First-principles data

Formula & Space group & Functional & Result \\
\hline
Ta$_{2}$WMo & P4/mmm, No. 123 & r2SCAN meta-GGA & electrons per atom (filled shells, Ta 5d) 3.9; band centre from the Fermi level (filled shells, Ta 5d) -2.07 eV; electrons per atom (filled shells, W 5d) 5.0; band centre from the Fermi level (filled shells, W 5d) -2.04 eV; electrons per atom (filled shells, Mo 4d) 5.3; band centre from the Fermi level (filled shells, Mo 4d) -1.92 eV \\
SrRh$_{6}$Sn$_{3}$Si & P$\bar{6}$m2, No. 187 & r2SCAN meta-GGA & electrons per atom (filled shells, Rh 4d) 8.5; band centre from the Fermi level (filled shells, Rh 4d) -2.33 eV; electrons per atom (filled shells, Sn 5s) 1.4; band centre from the Fermi level (filled shells, Sn 5s) -7.86 eV; electrons per atom (filled shells, Sn 5p) 2.7; band centre from the Fermi level (filled shells, Sn 5p) -3.31 eV \\
ScTi$_{2}$InC & P4/mmm, No. 123 & r2SCAN meta-GGA & electrons per atom (filled shells, Sc 3d) 1.9; band centre from the Fermi level (filled shells, Sc 3d) -2.34 eV; electrons per atom (filled shells, Ti 3d) 2.8; band centre from the Fermi level (filled shells, Ti 3d) -1.97 eV; electrons per atom (filled shells, In 5s) 1.2; band centre from the Fermi level (filled shells, In 5s) -6.37 eV \\
Cu2AlBSe4 & I-4 & r2SCAN meta-GGA & electrons per atom (filled shells, Cu 3d) 9.8; band centre from the valence band top (filled shells, Cu 3d) -1.85 eV; electrons per atom (filled shells, Al 3p) 1.7; electrons per atom (filled shells, B 2p) 2.3; electrons per atom (filled shells, Se 4p) 4.5; band centre from the valence band top (filled shells, Se 4p) -4.08 eV \\
Mg2ScPaS6 & R3 & r2SCAN meta-GGA & electrons per atom (filled shells, Sc 3d) 1.5; electrons per atom (filled shells, Pa 6d) 2.7; electrons per atom (filled shells, Pa 5f) 1.7; band centre from the valence band top (filled shells, Pa 5f) -1.04 eV; electrons per atom (filled shells, S 3p) 4.8; band centre from the valence band top (filled shells, S 3p) -1.64 eV \\
Na3Ce2USe6 & C2/m & r²SCAN+rVV10 & electrons per atom (filled shells, Se 4p) 4.7; band centre from the valence band top (filled shells, Se 4p) -3.16 eV \\
Y$_{2}$Rh$_{5}$Sb$_{2}$ & P4/mmm, No. 123 & r2SCAN meta-GGA & electrons per atom (filled shells, Y 4d) 2.0; band centre from the Fermi level (filled shells, Y 4d) -2.48 eV; electrons per atom (filled shells, Rh 4d) 8.4; band centre from the Fermi level (filled shells, Rh 4d) -2.24 eV; electrons per atom (filled shells, Sb 5s) 1.4; band centre from the Fermi level (filled shells, Sb 5s) -10.70 eV \\
Y$_{2}$RhZn & Amm2, No. 38 & r2SCAN meta-GGA & electrons per atom (filled shells, Y 4d) 2.1; band centre from the Fermi level (filled shells, Y 4d) -1.86 eV; electrons per atom (filled shells, Rh 4d) 8.5; band centre from the Fermi level (filled shells, Rh 4d) -2.33 eV; electrons per atom (filled shells, Zn 3d) 9.9; band centre from the Fermi level (filled shells, Zn 3d) -7.44 eV \\
BaIr$_{2}$Ga$_{2}$ & Fddd, No. 70 & r2SCAN meta-GGA & electrons per atom (filled shells, Ba 5p) 5.9; band centre from the Fermi level (filled shells, Ba 5p) -13.24 eV; electrons per atom (filled shells, Ir 5d) 8.2; band centre from the Fermi level (filled shells, Ir 5d) -2.34 eV; electrons per atom (filled shells, Ga 4s) 1.3; band centre from the Fermi level (filled shells, Ga 4s) -6.70 eV \\
La$_{4}$Pd$_{10}$In$_{21}$ & C2/m, No. 12 & r2SCAN meta-GGA & electrons per atom (filled shells, La 5d) 2.3; band centre from the Fermi level (filled shells, La 5d) -2.39 eV; electrons per atom (filled shells, La 4f) 0.2; band centre from the Fermi level (filled shells, La 4f) -1.56 eV; electrons per atom (filled shells, Pd 4d) 9.3; band centre from the Fermi level (filled shells, Pd 4d) -3.31 eV \\
Fr$_{2}$AmF$_{8}$ & I4/mmm, No. 139 & r2SCAN meta-GGA & electrons per atom (filled shells, Am 6d) 1.1; band centre from the valence band top (filled shells, Am 6d) -2.87 eV; electrons per atom (filled shells, Am 5f) 5.4; band centre from the valence band top (filled shells, Am 5f) -1.47 eV; electrons per atom (filled shells, F 2p) 5.4; band centre from the valence band top (filled shells, F 2p) -1.47 eV \\
La$_{8}$Rh$_{3}$Pt$_{2}$ & C2/m, No. 12 & r2SCAN meta-GGA & electrons per atom (filled shells, Pt 5d) 8.9; band centre from the Fermi level (filled shells, Pt 5d) -3.50 eV \\
LiLa$_{2}$AsO$_{6}$ & C2/m, No. 12 & r2SCAN meta-GGA & electrons per atom (filled shells, La 5d) 1.1; band centre from the valence band top (filled shells, La 5d) -2.41 eV; electrons per atom (filled shells, La 4f) 0.2; band centre from the valence band top (filled shells, La 4f) -1.53 eV; electrons per atom (filled shells, As 4s) 0.6; band centre from the valence band top (filled shells, As 4s) -8.55 eV \\
NbAuB & Cmcm, No. 63 & r2SCAN meta-GGA & electrons per atom (filled shells, Nb 4d) 4.2; band centre from the Fermi level (filled shells, Nb 4d) -3.43 eV; electrons per atom (filled shells, Au 5d) 9.6; band centre from the Fermi level (filled shells, Au 5d) -5.03 eV; electrons per atom (filled shells, B 2p) 2.5; band centre from the Fermi level (filled shells, B 2p) -5.21 eV \\
SrPaNbO6 & P-31c & r2SCAN meta-GGA & electrons per atom (filled shells, Pa 6d) 1.6; band centre from the valence band top (filled shells, Pa 6d) -2.95 eV; electrons per atom (filled shells, Pa 5f) 1.5; band centre from the valence band top (filled shells, Pa 5f) -1.44 eV; electrons per atom (filled shells, Nb 4d) 2.5; band centre from the valence band top (filled shells, Nb 4d) -3.27 eV \\
Y$_{3}$RuAl$_{3}$Sn$_{2}$ & P$\bar{6}$2m, No. 189 & r2SCAN meta-GGA & electrons per atom (filled shells, Sn 5s) 1.2; band centre from the Fermi level (filled shells, Sn 5s) -7.89 eV; electrons per atom (filled shells, Sn 5p) 3.0; band centre from the Fermi level (filled shells, Sn 5p) -2.56 eV \\